Calculated properties

With DFT-PBEsol, we obtain for hexagonal tungsten rhenium sulfide WReS$_{4}$ [P-6m2] a magnetic moment of 0.00 μB/formula unit.